First-principles data

Within the RPA on the spins' coupling (on r2SCAN+U's orbitals), BaNi$_{2}$As$_{2}$O$_{8}$ (R$\bar{3}$, rhombohedral) (remark: too small to rank the orders) is found to have an E$_{AFM}$ − E$_{FM}$ (RPA) of -4 meV per magnetic atom.
V$_{2}$SiO$_{4}$ (Fd$\bar{3}$m, cubic) was studied in the RPA on the spins' coupling (on r2SCAN+U's orbitals), where its E$_{AFM}$ − E$_{FM}$ (RPA) equals -315 meV per magnetic atom.
MnTi$_{3}$V$_{2}$P$_{6}$O$_{24}$ (R3, rhombohedral) was studied in the RPA on the spins' coupling (on r2SCAN+U's orbitals), where its E$_{AFM}$ − E$_{FM}$ (RPA) equals -11 meV per magnetic atom.